DFT results

| Compound | Space group | Method | Remark | Result |
|---|---|---|---|---|
| MgZrHg | P4/nmm | PBEsol | - | conventional cell volume 126.2 Å³; number of atoms in the cell 6; volume per atom 21.03 Å³ |
| gamma-Sn3N4 | - | r2SCAN | - | volume of the conventional unit cell (Z = 8) 740.3 Å³ |
| Ga1 P1 Se4 | I-4 | PET-OMat-S (machine-learned potential) | - | cell volume V (Z = 2) 338.5 Å³ |
| Fe1 Mo1 V2 | Fm-3m | r2SCAN | - | cell volume V (16 atoms) 215.7 Å³; volume per atom 13.48 Å³ |
| BaZn4Si3 | P4/mmm | optB88-vdW | - | volume of the conventional unit cell 155.5 Å³; number of atoms in the cell 8 |
| Co1 Ir2 S5 | P63/mmc | r2SCAN+rVV10 | - | unit cell volume (16 atoms) 260.0 Å³ |
| B6 Li1 | Fm-3m | PBE | - | unit-cell volume 439.0 Å³; number of formula units Z 8; volume per atom 7.840 Å³ |
| Fe2O3 | R-3c | CHGNet 0.3.0 (machine-learned potential) | - | unit cell volume (hexagonal axes) 320.1 Å³; number of atoms in the cell 30; volume per atom 10.67 Å³ |
| Cu1 Mg1 O3 | R-3 | r2SCAN | - | conventional cell volume (hexagonal axes, 30 atoms) 291.4 Å³ |
| Au1 F6 Ir1 | R-3 | LDA | doubtful | unit-cell volume (hexagonal axes, Z = 3) 290.6 Å³ |
| Ba3 Ga1 N3 | P63/m | PET-MAD-S 1.6 (machine-learned potential) | - | conventional cell volume (Z = 2) 318.0 Å³; volume per atom 22.72 Å³ |
| PbICl | P4/nmm | r2SCAN+rVV10 | - | unit-cell volume 182.1 Å³; number of formula units Z 2; volume per atom 30.35 Å³ |
| Cd1 Cs1 Lu1 Te3 | Cmcm | HSE06 | - | unit cell volume 910.3 Å³; number of atoms in the cell 24 |
| Bi2 O3 Sb2 | R-3m | r2SCAN+D3(BJ) | - | cell volume (hexagonal axes) 435.4 Å³; number of atoms in the cell 21; volume per atom 20.74 Å³ |
| Al1 Ru1 Y1 | P-62m | r2SCAN | - | cell volume V (Z = 3) 169.4 Å³ |
| Mn4 P2 Zr1 | P42/mnm | r2SCAN | - | unit cell volume (Z = 2) 184.7 Å³ |
| As1 B2 Bi3 In2 | C2 | HSE06 | - | unit cell volume 410.2 Å³; number of atoms in the cell 16; volume per atom 25.64 Å³ |
| N2 O1 Ta1 Y1 | P4mm | LDA | doubtful: it relaxed to a cell whose proportions differ from the given one's by over 8% | unit-cell volume (Z = 1) 64.94 Å³ |
| Sc1 Si1 Y1 | I4/mmm | revTPSS | - | conventional cell volume (12 atoms) 270.0 Å³; volume per atom 22.50 Å³ |
| AgAl3 | I4/mmm | PBEsol | - | unit-cell volume (Z = 2) 131.5 Å³; volume per atom 16.44 Å³ |
| Pd6 Sc1 Ti1 | P4/mmm | r2SCAN | - | volume of the conventional unit cell 122.2 Å³; number of formula units Z 1 |
| C2 Ni3 Ru3 Sc2 | P-4m2 | revPBE | - | volume of the conventional unit cell (Z = 1) 127.9 Å³ |
| Au3 Ta1 | P-6m2 | EAM (force field) | - | cell volume 70.09 Å³; number of atoms in the cell 4 |
| Pd1 Pt2 Ta3 | P4/mmm | r2SCAN | - | conventional cell volume 96.64 Å³; number of formula units Z 1; volume per atom 16.11 Å³ |
| Nb1 W4 | I4/mmm | r2SCAN+SOC | - | unit cell volume (10 atoms) 162.7 Å³ |
| Cd2 Mg1 O5 Zn2 | C222 | MACE-MPA-0 (machine-learned potential) | - | unit cell volume 562.1 Å³; number of formula units Z 4; volume per atom 14.05 Å³ |
| Cd1 F7 Rb1 Zr1 | Cmcm | r2SCAN | - | cell volume V 645.2 Å³; number of formula units Z 4 |
| RuPtNiSi6 | P3m1 | LDA | - | unit-cell volume 128.9 Å³; number of formula units Z 1 |
| S2 Zr1 | P-3m1 | PBE+D3(BJ) | - | volume of the conventional unit cell 65.36 Å³; number of formula units Z 1; volume per atom 21.79 Å³ |
| C1 F1 O3 Rb3 | R3m | r2SCAN+rVV10 | - | unit cell volume (hexagonal axes) 439.4 Å³; number of formula units Z 3 |
| C1 Hf2 Sb1 | P63/mmc | vdW-DF-cx | - | conventional cell volume (Z = 2) 136.4 Å³; volume per atom 17.06 Å³ |
| Fr3CsPt2H4 | Amm2 | MS2 | - | cell volume V 529.0 Å³; number of atoms in the cell 20; volume per atom 26.45 Å³ |